Formula & Space group & System & Functional & Remark & Result \\
\hline
titanium telluride (Ti3Te) & P63/mmc & - & OFR2 & - & electronic DOS in a window of about ±0.2 eV centered on the Fermi energy 1.258 states/eV per atom; energy relative to the Pm-3n phase 77.35 meV atom⁻¹ \\
silver rhodium bromide (AgRhBr4) & C2/m & - & r2SCAN+rVV10 shifted to the HSE06 gap & - & computed offset of the absorption onset above the band gap 0.61 eV; lowest photon energy with direct absorption coefficient α_dir ≥ 10 μm⁻¹ 2.06 eV; η_max of an ideal 0.5 μm thick solar cell (direct transitions only) 14.6 % \\
C17H22B10 & P-1 & 2 GPa & DFT-LDA & - & computed band gap 1.82 eV \\
indium gold bismuth antimonide (In2Au4BiSb) & Amm2 & (1,1) superlattice & r²SCAN & - & electronic DOS in a window of about ±0.4 eV centered on the Fermi energy 0.369 states/eV per atom \\
Fm-3m Al(100) on P2/c GdTaO4(010) & - & - & r2SCAN+rVV10 & - & smallest cross-interface atomic separation 1.90 Å; interface dipole potential step ΔV 0.863 eV \\
YZr2Co2NiSb3 & P3m1 & - & r²SCAN & - & shear modulus 77 GPa; Young's modulus (Y) 191 GPa \\
silver hafnium fluoride (Ag3HfF7) & Cm & - & r²SCAN & - & lattice parameter a 7.721 Å; cell parameter along the c axis 6.261 Å; ρ 6.640 g/cm^3; mean NN distance 2.137 Å; β (conventional cell) 120.0 degrees \\
silver manganese chromium sulfide (Ag2MnCr2S6) & C2/m & - & PET-OMat-S (machine-learned potential) & without LO-TO splitting & maximum zone-center phonon frequency (no LO-TO splitting) 382 1/cm \\
AuAl2 (111)/monolayer MoSe2 & - & - & r2SCAN+rVV10 & - & unrelaxed work of separation W_sep 0.601 J/m^2; interlayer distance 2.618 Å; WF of the contact 4.427 eV \\
intermetallic CaPdCuGa & R3m & - & r²SCAN & - & real permittivity ε′ at 633 nm -7.9; optical dielectric constant (imaginary part, 633 nm) 3.5 \\
Y2Zr2O7 & C2/m & - & r2SCAN with spin–orbit coupling & - & spin-orbit-induced spin splitting in the valence band 0.00 meV; valence-band spin-splitting strength α_v 0.00 eV Å; spin splitting of the conduction band 0.00 meV; CB spin-splitting coefficient α 0.00 eV Å \\
Sc7PS5 & Cmcm & - & r²SCAN & - & resistivity–mean free path product along the worst axis 37.4 ×10⁻¹⁶ Ω m²; degree of spin polarization of the current 9 % \\
intermetallic Ca2ZnGa3 & Fmmm & - & r²SCAN & - & intraband plasma frequency 4.30 eV; root mean square (RMS) electron velocity on the Fermi surface 6.71 ×10⁵ m/s; ρ·λ 19.0 ×10⁻¹⁶ Ω m²; lowest free-carrier plasma energy 3.47 eV; largest principal plasma frequency 5.46 eV; resistivity × MFP along the best axis 12.0 ×10⁻¹⁶ Ω m² \\
barium europium zinc oxide (Ba5Eu8Zn4O21) & I4/m & - & r2SCAN shifted to the HSE06 gap & - & refractive index n (λ → ∞) 2.05; electronic dielectric constant 4.22; refractive index n (λ = 589 nm) 2.15; birefringence Δn at long wavelengths 0.027; Δn(589 nm) 0.045; ν_d 12 \\
Zr2In & P63/mmc & - & vdW-DF-cx & - & electronic DOS in a window of about ±0.2 eV centered on the Fermi energy 1.084 states/eV per atom \\
Cu3SiSe4 & I-42m & - & r²SCAN & - & main component V_zz of the EFG tensor at Si 0.00 ×10²¹ V/m²; main component V_zz of the EFG tensor at Se 23.5 ×10²¹ V/m²; EFG asymmetry parameter η at the Se site 0.02 \\
magnesium manganese oxide (MgMn4O8) & C2/m & - & r2SCAN+U & - & E_form -2.06 eV/atom \\
barium rhodium boride (BaRh2B2) & I4/mmm & conduction electrons & r2SCAN with spin–orbit coupling & The undoped crystal's own electrons and holes change the coefficient by 10 μV/K or more up to 10²¹ per cm³ at 300 K, up to 10²¹ at 600 K and up to 10²¹ at 900 K, and the second set's often at heavier doping and lower temperature too. Those values, of which some even have their sign reversed, hang on the overlap, and on giving electrons and holes the same relaxation time. r2SCAN can close a real gap & S at carrier concentration 1e+18 cm⁻³ and T = 600 K 18 μV/K; S at carrier concentration 1e+19 cm⁻³ and T = 600 K 18 μV/K; S at carrier concentration 1e+20 cm⁻³ and T = 600 K 17 μV/K; S at carrier concentration 1e+21 cm⁻³ and T = 600 K 4 μV/K \\
YMnSiN & - & (100)-oriented film, ~7 Å thick, indexed on the ordered crystal's axes & GGA-PBEsol & - & total magnetic moment per atom 0.46 μB per atom \\
TlInSiF6 & P3m1 & - & r2SCAN with spin–orbit coupling & - & spin-orbit-induced spin splitting in the valence band 2 meV; spin splitting of the conduction band 440 meV \\
vanadium cobalt antimonide (V4Co5Sb5) & I-4 & - & HSE & - & computed E_g (direct) 1.72 eV; computed E_g^SOC 1.33 eV; computed E_g^dir (with SOC) 1.70 eV \\
Fe5Pt & Cmmm & (001) surface, ending in Fe2Pt over 3 Fe and, on the other side, ending in 3 Fe over Fe2Pt & r²SCAN & - & mean E_surf 2.38 J/m^2; average tensile surface stress (τ_11 + τ_22)/2 2.3 N/m \\
Y2Pt4AgAl3 & P-4m2 & - & r²SCAN & - & n(Y 4d) per atom summed over filled states 1.9; centre of gravity of the occupied Y 4d states with respect to the Fermi energy -2.89 eV; n(Pt 5d) per atom summed over filled states 9.0; centre of gravity of the occupied Pt 5d states with respect to the Fermi energy -3.86 eV; n(Ag 4d) per atom summed over filled states 9.7; centre of gravity of the occupied Ag 4d states with respect to the Fermi energy -5.26 eV \\
Bi on a BeTe (110) substrate & - & - & r²SCAN & - & energy per unit interface area 0.641 J/m^2 \\